Calculated properties

With vdW-DF2, we obtain for monoclinic Mg3CaB16 [Pm, no. 6] a conventional cell volume (Z = 1) of 186.3 Å³.